Calculations on L1₁-ordered PtCu with r2SCAN yield a mean atomic volume of 13.6 A^3/atom.